{"formula": "Rb2SrCeS4", "sg": "P2/m, #10", "xc": "r²SCAN+rVV10", "volume of the conventional unit cell [Å³]": 235.3, "number of atoms in the cell": 8}
{"formula": "w-BN", "xc": "r²SCAN", "unit cell volume [Å³]": 23.66, "number of atoms in the cell": 4}
{"formula": "PrInSe2", "sg": "Amm2, #38", "xc": "PET-OMat-S (machine-learned potential)", "unit cell volume (Z = 2) [Å³]": 211.0}
{"formula": "LuSeF", "sg": "P4/nmm", "xc": "GGA-PBEsol", "volume of the conventional unit cell [Å³]": 98.63, "number of formula units Z": 2, "volume per atom [Å³]": 16.44}
{"formula": "Sr3Ag4Si2", "sg": "C2/m, #12", "xc": "r²SCAN", "unit cell volume (Z = 2) [Å³]": 464.2}
{"formula": "Rb2PbF6", "sg": "P-3m1, #164", "xc": "r²SCAN", "volume of the unit cell [Å³]": 157.2, "number of atoms in the cell": 9}
{"formula": "Ba2Sr2Mg4Si3Ge", "sg": "I4mm, #107", "xc": "GAM", "unit cell volume [Å³]": 658.8, "number of formula units Z": 2}
{"formula": "MnIn31As31Se", "sg": "R3m, #160", "xc": "r²SCAN+rVV10", "cell volume V (hexagonal axes, Z = 3) [Å³]": 5388}
{"formula": "Mo2MnB2", "sg": "P4/mbm, #127", "xc": "r²SCAN", "cell volume V [Å³]": 106.6, "number of atoms in the cell": 10}
{"formula": "KCoO2", "sg": "P4/nmm, #129", "xc": "r²SCAN", "unit cell volume (8 atoms) [Å³]": 113.4}
{"formula": "Ir2O2(BO3)", "sg": "C2/c, #15", "xc": "GGA-PBEsol", "cell volume V [Å³]": 307.5, "number of atoms in the cell": 32}
{"formula": "Sc2AlInN4", "sg": "Fmmm, #69", "xc": "PET-OMat-S (machine-learned potential)", "unit cell volume [Å³]": 718.0, "number of formula units Z": 8}
{"formula": "Mg3CdTe4", "sg": "P-4m2, #115", "xc": "PBE0-1/3", "volume of the conventional unit cell [Å³]": 271.0, "number of atoms in the cell": 8, "volume per atom [Å³]": 33.87}
{"formula": "Hf2MoCo", "sg": "Fm-3m", "xc": "r²SCAN", "conventional cell volume [Å³]": 269.6, "number of formula units Z": 4, "volume per atom [Å³]": 16.85}
{"formula": "MoNi3Zn2", "sg": "P4/mmm, #123", "xc": "r²SCAN+rVV10", "volume of the unit cell [Å³]": 71.24, "number of formula units Z": 1}
{"formula": "Pb2SSe", "sg": "R-3m", "xc": "r²SCAN+rVV10", "unit-cell volume (hexagonal axes, 12 atoms) [Å³]": 330.5}
{"formula": "Li2CaC6P", "sg": "R3m", "xc": "r²SCAN+rVV10", "unit cell volume (hexagonal axes, Z = 3) [Å³]": 363.6, "volume per atom [Å³]": 12.12}
{"formula": "PdAg", "sg": "Fd-3m, #227", "xc": "PET-MAD-S 1.6 (machine-learned potential)", "volume of the conventional unit cell [Å³]": 512.3, "number of atoms in the cell": 32}
{"formula": "Ag2MgTiS4", "sg": "C2/m, #12", "xc": "r²SCAN", "unit-cell volume (16 atoms) [Å³]": 335.2}
{"formula": "YPd5Te", "sg": "P4/mmm", "xc": "MACE-MPA-0 (machine-learned potential)", "unit cell volume (Z = 1) [Å³]": 131.0}
{"formula": "Pd4Cu2InSn", "sg": "Cmmm, #65", "xc": "mBEEF", "cell volume (16 atoms) [Å³]": 241.0, "volume per atom [Å³]": 15.06}
{"formula": "BaLaNbO5", "sg": "P1, #1", "xc": "r²SCAN", "cell volume V (40 atoms) [Å³]": 592.8}
{"formula": "Yb4Os7Ge6", "sg": "Im-3m, #229", "xc": "r²SCAN", "cell volume V (34 atoms) [Å³]": 565.8}
{"formula": "CaAu2Si2", "sg": "Fmmm, #69", "xc": "PET-OMat-S (machine-learned potential)", "cell volume V [Å³]": 387.4, "number of atoms in the cell": 20}
{"formula": "Pt3NiAl4", "sg": "R3, #146", "xc": "PET-OMat-S (machine-learned potential)", "cell volume V (hexagonal axes) [Å³]": 342.7, "number of formula units Z": 3, "volume per atom [Å³]": 14.28}
{"formula": "CoB", "sg": "Pnma, #62", "xc": "GGA-PBEsol", "cell volume V [Å³]": 60.16, "number of formula units Z": 4}
{"formula": "ReMoS4", "sg": "P-6m2, #187", "xc": "PBE+D3(BJ)", "cell volume V (6 atoms) [Å³]": 102.1}
{"formula": "La2Lu2S4TeSe", "sg": "C2, #5", "xc": "SG4", "cell volume (20 atoms) [Å³]": 593.2}
{"formula": "Li2NiTeO6", "sg": "P-31c, #163", "xc": "r²SCAN+rVV10", "unit cell volume [Å³]": 195.4, "number of atoms in the cell": 20}
{"formula": "Ta2PdSb3", "sg": "P-4m2", "xc": "GGA-PBEsol", "cell volume V (Z = 1) [Å³]": 119.3}
{"formula": "Li2In2GeSe6", "sg": "Cc, #9", "xc": "SCAN", "cell volume (44 atoms) [Å³]": 1157, "volume per atom [Å³]": 26.30}
{"formula": "rocksalt YS", "xc": "DFT-LDA", "volume of the unit cell [Å³]": 157.6, "number of atoms in the cell": 8}